Computed values

Q: What does r2SCAN+rVV10 give for monolayer PtSSe stacked on monolayer SiH?
A: The binding energy is 8.91 meV/Å², the spacing is 2.765 Å and the interface dipole is 0.05 eV.

Task: estimate the r2SCAN+U result for WMnBiO6 [Cc] (remark: without LO-TO splitting).
Answer: highest zone-center phonon 819 cm⁻¹

Task: estimate the r2SCAN-L result for TiVS2 [P-31m] (remark: doubtful: it includes the strain energy of another functional's geometry).
Answer: formation energy -1.2 eV per atom

Task: estimate the r2SCAN meta-GGA result for Cs3SO4F [P-43m].
Answer: lowest optical phonon at the zone centre (negative if imaginary) -35.93 cm⁻¹

Q: What does r2SCAN+rVV10 give for AuYTe2 [R3m] (at 300 K)?
A: The frequency below which heat is carried in 100 nm grains (50%) is 26 cm-1 and the frequency below which heat is carried in 100 nm grains (90%) is 78 cm-1.

Q: What does r2SCAN+rVV10 shifted to the HSE06 gap give for Bi3NdO4Br4 [Amm2] (remark: 4f levels left out)?
A: The onset of direct absorption at 1 per μm is 3.74 eV, the computed onset above band gap is 0.50 eV, the onset of direct absorption at 10 per μm is 4.65 eV, the direct absorption at 589 nm is 0.00 per μm and the efficiency of an ideal solar cell 0.5 μm thick by direct absorption is 0.8 %.

Q: What does r2SCAN meta-GGA give for BaSr2Ge3O9 [P-1]?
A: The elastic constant (C24) is 3.3 GPa, the elastic constant (C25) is 0.5 GPa, the elastic constant (C26) is -3.6 GPa, the elastic constant (C34) is -0.5 GPa, the elastic constant (C35) is 8.3 GPa and the elastic constant (C36) is 0.6 GPa.

Task: estimate the HSE06 with spin–orbit coupling result for p-type carriers in Zn2Cu2Ca3As4 [P-3m1].
Answer: Seebeck coefficient at 600 K (doping 1e+18 per cm³) 446 μV/K, Seebeck coefficient at 600 K (doping 1e+19 per cm³) 268 μV/K and Seebeck coefficient at 600 K (doping 1e+20 per cm³) 112 μV/K

Q: What does r2SCAN with HSE06 band edges give for AlGa3O6 [P-1]?
A: The n type limit below conduction band is -0.26 eV.

Q: What does r2SCAN meta-GGA give for ZnHg2Cd2S5 [Cm]?
A: The volume is 24 Å³ per atom.

Task: estimate the r2SCAN meta-GGA result for NaPb4Ta3O12 [Im-3m].
Answer: computed smallest direct gap 2.751 eV

Q: What does r2SCAN+rVV10 give for La2BaTe3 [P-3m1]?
A: The interband ε2 (3 eV) is 1.8 and the interband ε2 (5 eV) is 8.7.

Task: estimate the r2SCAN+rVV10 with HSE06 band edges result for interstitial Ti in Ba2TiS4 [P21/m].
Answer: transition level above valence band (+4/+3) 0.39 eV, transition level below conduction band (+4/+3) 2.91 eV, transition level above valence band (+3/+2) 1.26 eV, transition level below conduction band (+3/+2) 2.04 eV, transition level above valence band (+2/+1) 2.12 eV and transition level below conduction band (+2/+1) 1.18 eV

Task: estimate the HSE06 hybrid DFT result for NiMg2O3 [P-3m1].
Answer: electronic permittivity 3.49, refractive index 1.87, birefringence 0.032, reflectance below the gap 0.091 and electronic polarisability 6.00 Å³ per formula unit

Q: What does DFT-LDA give for Al6Ni4RuIr [I4mm]?
A: The density of states within about 0.4 eV of the Fermi level is 0.409 states/eV per atom.

Task: estimate the r2SCAN shifted to the HSE06 gap result for ZrBi3Ag3S8 [R-3m].
Answer: refractive index at 589 nm (across c) 4.94 and refractive index at 589 nm (along c) 3.70